P63/mcm Zr5Si3(0001) on P-6m2 InSe(0001); r2SCAN+rVV10 (remark: this method failed a lab check: work of separation); work of separation: 2.02 J/m^2
orthorhombic GdScO3(100) with an orthorhombic CaTiO3(001) overlayer; r2SCAN+rVV10; work of separation: 2.94 J/m^2; shortest interatomic distance across the interface: 1.95 angstrom; interfacial dipole: 0.0543 eV
cubic Ni(111) with an orthorhombic TaNi3(001) overlayer; r2SCAN+rVV10; work of separation: 4.72 J/m^2; shortest interatomic distance across the interface: 2.36 angstrom; ΔΦ (TaNi3 relative to Ni): 0.02 eV
rhombohedral GeTe(11-20) with an orthorhombic ScAlO3(001) overlayer; r2SCAN+rVV10; work of separation: 0.65 J/m^2; shortest interatomic distance across the interface: 1.94 angstrom; interfacial dipole: -0.57 eV
R3m MoS2(0001) on P21/c La2Si2O7(011); r2SCAN+rVV10; work of separation: 0.34 J/m^2; shortest interatomic distance across the interface: 3.17 angstrom; interfacial dipole: 0.75 eV
orthorhombic Ba2PdF6(100) with a cubic Al(100) overlayer; r2SCAN+rVV10 (remark: this method failed a lab check: work of separation); work of separation: 1.01 J/m^2
cubic CdS(111)A with a hexagonal V2AlC(0001) overlayer; r2SCAN+rVV10 (remark: this method failed a lab check: work of separation); work of separation: 2.90 J/m^2
Im-3m Na(110) on I41/amd TiO2(101); r2SCAN+rVV10 (remark: this method failed a lab check: work of separation); work of separation: 1.28 J/m^2
tetragonal BiOF(001) with an orthorhombic TiSi(001) overlayer; r2SCAN+rVV10 (remark: this method failed a lab check: work of separation); work of separation: 1.14 J/m^2
cubic BaS(100) with a cubic Cu(100) overlayer; r2SCAN+rVV10 (remark: this method failed a lab check: work of separation); work of separation: 0.888 J/m^2
orthorhombic SnS(100) with a hexagonal MoTe2(0001) overlayer; r2SCAN+rVV10; work of separation: 0.38 J/m^2; shortest interatomic distance across the interface: 3.60 angstrom; interfacial dipole: 0.03 eV
cubic NaI(100) with a monoclinic Ba3P14(010) overlayer; r2SCAN+rVV10; work of separation: 0.22 J/m^2; shortest interatomic distance across the interface: 2.85 angstrom; interfacial dipole: 0.42 eV
I4mm BaSrTi2O6(110) [perovskite (100)] on Fd-3m Si(100); r2SCAN+rVV10; work of separation: 1.58 J/m^2; shortest interatomic distance across the interface: 1.71 angstrom
cubic RbCl(110) with a cubic GaP(110) overlayer; r2SCAN+rVV10; work of separation: 0.33 J/m^2; shortest interatomic distance across the interface: 2.44 angstrom; interfacial dipole: 2.68 eV
cubic SrTiO3(110) with a cubic Ca3BiN(110) overlayer; r2SCAN+rVV10; work of separation: 0.87 J/m^2; shortest interatomic distance across the interface: 2.28 angstrom
cubic LiTl(100) with a tetragonal MoSi2(001) overlayer; r2SCAN+rVV10; work of separation: 1.65 J/m^2; shortest interatomic distance across the interface: 2.42 angstrom; ΔΦ (MoSi2 relative to LiTl): 1.85 eV